First-principles data

| Crystal | Space group | Case | Theory | Result |
|---|---|---|---|---|
| Cd5S4Se | I4/m | +2% uniaxial strain along [001] | MACE-MPA-0 (machine-learned potential) | strain energy 2.120 meV per atom; applied uniaxial stress (σ > 0 for tension) 1.544 GPa |
| MgCdZn3S5 | R3m | +2% biaxial strain in the (0001) plane, other dimensions held | r²SCAN | strain energy 8.133 meV per atom; average in-plane stress (tensile positive) 2.933 GPa |
| HP3-SiS2 | - | +2.25% [110] uniaxial strain | AM05 | strain energy 0.891 meV per atom; applied uniaxial stress (σ > 0 for tension) 0.573 GPa |
| Hg1 S1 Se1 Zn1 | P3m1, No. 156 | +3% biaxial strain in (0001), no Poisson relaxation | PET-MAD-S 1.6+D3(BJ) (machine-learned potential) | strain energy 15.63 meV per atom; average in-plane stress (tensile positive) 3.278 GPa |
| Ag1 C1 O3 | R-3c, No. 167 | under biaxial strain of +1% in the (0001) plane | CHGNet 0.3.0 (machine-learned potential) | strain energy 0.381 meV per atom; average in-plane stress (tensile positive) 0.488 GPa |
| antiperovskite Ca3SnO | - | under biaxial strain of -0.75% in the (110) plane | WC | strain energy 1.179 meV per atom; average in-plane stress (tensile positive) -1.150 GPa |
| ZnCd2C3N6 | C2/m | +2% biaxial strain in the (010) plane, other dimensions held | PBEsol | strain energy 8.584 meV per atom; average in-plane stress (tensile positive) 5.402 GPa |
| beta-MoSi2 | P6222, No. 180 | +1.5% [0001] uniaxial strain | r²SCAN | strain energy 3.343 meV per atom; applied uniaxial stress (σ > 0 for tension) 5.392 GPa |
| H2 Hf1 Se1 | R3m, No. 160 | -2.25% biaxial strain in (0001), no Poisson relaxation | vdW-DF3-opt1 | strain energy 12.77 meV per atom; average in-plane stress (tensile positive) -7.788 GPa |
| Ge5 N8 Si1 | Pm, No. 6 | shear strain of +1.8% between the [001] and [010] directions | MACE-MPA-0 (machine-learned potential) | strain energy 0.849 meV per atom; τ_shear 1.225 GPa |
| Ag1 Cu8 | P-31m, No. 162 | uniaxial ε_[1-100] = +1%, ε_⊥ = 0 | GFN1-xTB (tight binding) | strain energy 0.571 meV per atom; applied uniaxial stress (σ > 0 for tension) 1.087 GPa |
| Mg2 S1 Se1 | P-4m2, No. 115 | under biaxial strain of +1% in the (100) plane | PBEsol | strain energy 1.230 meV per atom; average in-plane stress (tensile positive) 0.834 GPa |
| TaIrGe | F-43m | -1% biaxial strain in the (110) plane | PET-MAD-S 1.6 (machine-learned potential) | strain energy 3.627 meV per atom; average in-plane stress (tensile positive) -3.361 GPa |
| Fe7Al | I4/mmm | +2.4% biaxial strain in the (001) plane | MACE-MPA-0 (machine-learned potential) | strain energy 8.876 meV per atom; average in-plane stress (tensile positive) 4.898 GPa |
| As2 Cd1 Mg1 P2 Sn2 | P1, No. 1 | +1.5% [100] uniaxial strain | PBEsol | strain energy 0.831 meV per atom; applied uniaxial stress (σ > 0 for tension) 0.689 GPa |
| Zr4NO | I41md | -3% uniaxial strain along [001] | MACE-MPA-0 (machine-learned potential) | strain energy 9.926 meV per atom; applied uniaxial stress (σ > 0 for tension) -6.483 GPa |